Calculated properties

compound & symmetry & case & theory & remark & result \\
\hline
La$_2$Rh$_2$Ag & P2/m, no. 10 & - & PET-MAD-S 1.6 (machine-learned potential) & - & enthalpy of formation -0.64 eV/atom \\
In$_2$BP$_3$ & I$\bar{4}$m2, no. 119 & ε$_{biax}$ = -2.4% in the (001) plane & PET-OMAD-S (machine-learned potential) & - & atomic volume 19.5 Å³ per atom \\
Ba2CaCuNi2F14 & C2/c & - & r2SCAN+U & - & V$_{zz}$ at the Ni nucleus -10.7 ×10²¹ V/m²; EFG asymmetry parameter η at the Ni site 0.39; Ni NQCC (absolute value) 42.1 MHz; highest NQR transition frequency for Ni 21.6 MHz \\
Pd$_2$AsO$_4$ & P$\bar{1}$, no. 2 & - & r2SCAN & - & minimum As–O interatomic distance 1.80 angstrom; minimum Pd–O interatomic distance 1.97 angstrom \\
Pd(O$_2$)F$_2$ & P$\bar{1}$, no. 2 & - & r2SCAN+rVV10 & - & C$_{11}$ 44.8 GPa; C$_{12}$ 20.8 GPa; C$_{13}$ 29.7 GPa; C$_{22}$ 66.9 GPa; C$_{23}$ 41.9 GPa; C$_{33}$ 101 GPa \\
BaAg$_8$Al$_4$ & I4/mmm, no. 139 & - & r2SCAN & - & unscreened plasma frequency 4.81 eV; root mean square (RMS) electron velocity on the Fermi surface 6.80 ×10⁵ m/s; ρ$_{0λ}$ product 15.6 ×10⁻¹⁶ Ω m²; smallest principal plasma frequency 4.54 eV; largest principal plasma frequency 5.31 eV; product of bulk resistivity and mean free path (ρ$_{0λ}$) along the optimal axis 12.8 ×10⁻¹⁶ Ω m² \\
boron monosulfide & P6$_3$/mmc, no. 194 & - & optB86b-vdW & - & atomic volume 13.7 Å³ per atom \\
VSiF$_6$ & R$\bar{3}$, no. 148 & at 300 kelvin & r2SCAN+U & - & phonon thermal conductivity along the a axis 7.9 W/(m K); κ$_L$,b 7.9 W/(m K); κ$_{lat}$ (c axis) 10 W/(m K) \\
Mn$_3$CrSn$_2$(PO$_4$)$_6$ & P1, no. 1 & - & HSE06 & - & theoretical direct gap E$_g$^dir 1.67 eV; theoretical band gap with SOC 1.66 eV \\
SrBiS$_2$Cl & C2/m, no. 12 & - & r2SCAN & - & enthalpy of formation -1.54 eV/atom \\
PdPtAuB & R3m, no. 160 & - & r2SCAN & - & reflectivity (450 nm) 47 %; reflectivity (550 nm) 51 %; reflectivity (633 nm) 58 %; reflectivity (650 nm) 60 % \\
RbTlUCl$_6$ & P$\bar{3}$1c, no. 163 & - & r2SCAN+U & - & energy separation between the spin-up and spin-down valence band maxima 1.16 eV; CBM offset between the two spin channels 0.89 eV \\
AlN$_{0.073}$Sb$_{0.927}$ & F$\bar{4}$3m, no. 216 & chemically disordered alloy & r2SCAN+rVV10 & - & enthalpy of formation -0.23 eV/atom \\
BaPt$_2$Zn$_3$ & C2/m, no. 12 & - & r2SCAN & - & Fermi-level density of states g(E$_F$) in the presence of SOC 0.36 per eV per atom \\
Zn$_3$BeTe$_4$ & I$\bar{4}$2m, no. 121 & Li at the Zn position (Li$_{\mathrm{Zn}}$), 2a (0, 0, 0) & HSE06 & - & acceptor ionization energy (−/0) 0.07 eV; (−/0) thermodynamic transition level below the conduction band edge 2.72 eV \\
wolframite-type gallium orthotantalate & - & - & HSE06 & - & theoretical direct gap E$_g$^dir 5.41 eV; calculated density 8.22 g/cm^3 \\
SrCa$_2$SnSe$_4$ & P2/m, no. 10 & at 300 kelvin & r2SCAN+rVV10 & - & frequency at which the normalised accumulated lattice thermal conductivity for 100 nm crystallites reaches 50% 67 cm^-1; frequency at which the normalised accumulated lattice thermal conductivity for 100 nm crystallites reaches 90% 150 cm^-1 \\
Cs2Li4Br5Cl & I-42m & at 1 GPa & PBEsol & - & theoretical band gap 4.79 eV \\
YAuSe2 & Pmn21 & at 300 K & r2SCAN+rVV10 & - & phonon thermal conductivity in the a direction inside one 100 nm grain 0.87 W/(m K); lattice thermal conductivity along the b axis within a single 100 nm grain 0.81 W/(m K); grain-interior phonon thermal conductivity parallel to c at 100 nm grain size 0.69 W/(m K) \\
La2ZnTiO6 & P21/c & (010) surface, ending in O over O and La, from the bulk band edges & r2SCAN & - & surface electron affinity (EA) 2.74 eV \\
SrAg$_2$Se$_2$ & P$\bar{3}$m1, no. 164 & - & HSE06 & - & theoretical band gap 1.47 eV \\
Er$_6$Cu$_{16}$Al$_7$ & Fm$\bar{3}$m, no. 225 & - & r2SCAN & - & average Er vibrational frequency ω$_{av}$ 103 cm^-1; average Cu vibrational frequency ω$_{av}$ 149 cm^-1; average Al vibrational frequency ω$_{av}$ 277 cm^-1 \\
Fe$_3$Pt$_4$Al (112) surface & P4/mmm, no. 123 & - & r2SCAN & - & surface formation energy 1.69 J/m2 \\
thallium tantalum selenide & I$\bar{4}$3m, no. 217 & - & r2SCAN+rVV10 & - & E_above_hull 0.0 meV/atom; cohesion energy 3.95 eV/atom; calculated density 7.55 g/cm^3; heat of formation with spin-orbit effects included -0.623 eV/atom \\
Mg$_3$Al$_{14}$O$_{24}$ & Cm, no. 8 & Be at the Al position (Be$_{\mathrm{Al}}$), 2a (0.67, 0, 0.67) & r2SCAN with HSE06 band edges & further charges may be stable & acceptor ionization energy (−/0) 1.94 eV; (−/0) thermodynamic transition level below the conduction band edge 4.49 eV \\
BaPd$_2$Al & Pmmn, no. 59 & - & r2SCAN & - & G-modulus 19.7 GPa; Young's modulus of elasticity 52.9 GPa; lateral contraction ratio ν 0.34; calculated density 6.55 g/cm^3; bulk modulus (K) 54.5 GPa; universal anisotropic index 1.0 \\
lutetium oxide fluoride & R$\bar{3}$m, no. 166 & - & PBEsol & - & bulk modulus B 154 GPa \\
La5CuGa4 & P4/mmm & - & r2SCAN & - & PDOS(E$_F$) of lanthanum 5d orbitals per eV per atom of La 0.89; PDOS(E$_F$) of lanthanum 4f orbitals per eV per atom of La 0.10; PDOS(E$_F$) of copper 3d orbitals per eV per atom of Cu 0.18; PDOS(E$_F$) of gallium 4s orbitals per eV per atom of Ga 0.036; PDOS(E$_F$) of gallium 4p orbitals per eV per atom of Ga 0.49 \\
magnesium monoxide & - & B–Na defect pair (B$_{\mathrm{Mg}}$–Na$_{\mathrm{Mg}}$) & PBE0 & - & (0/+) thermodynamic transition level above the valence band edge 0.70 eV; acceptor ionization energy (−/0) 6.73 eV; (2−/−) thermodynamic transition level above the valence band edge 6.81 eV \\
chalcopyrite InGaP$_2$ & - & vacancy on the P sublattice (V$_{\mathrm{P}}$) & DD-RSH-CAM & further charges may be stable & (+/3+) thermodynamic transition level above the valence band edge 0.05 eV; (+/3+) thermodynamic transition level below the conduction band edge 1.98 eV; (−/+) thermodynamic transition level above the valence band edge 1.41 eV; (−/+) thermodynamic transition level below the conduction band edge 0.62 eV; (2−/−) thermodynamic transition level above the valence band edge 1.93 eV; (2−/−) thermodynamic transition level below the conduction band edge 0.11 eV \\
MgRuO$_4$ & P2$_1$/c, no. 14 & at 600 kelvin & r2SCAN & - & phonon thermal conductivity along the a axis 3.3 W/(m K); κ$_L$,b 4.3 W/(m K); κ$_{lat}$ (c axis) 5.5 W/(m K) \\
Fe$_3$Al$_2$Si$_3$O$_{12}$ & Ia$\bar{3}$d, no. 230 & - & HSE06 & - & theoretical band gap 3.89 eV \\